First-principles data

1. CsNi2F6 [#227]: r2SCAN+U calculated band gap in the semiconducting spin channel 4.33 eV
2. SrAcOsO6 [P-31c]: DFT-r2SCAN calculated band gap in the semiconducting spin channel 1.69 eV